First-principles data

With PBEsol+DMFT, we obtain for orthorhombic TaTi (space group No. 59) a γ_el of 6.256 mJ/(mol K²).

With PBEsol+DMFT, we obtain for rhombohedral ZnRh3Ca2 (space group No. 166) a γ_el of 9.282 mJ/(mol K²).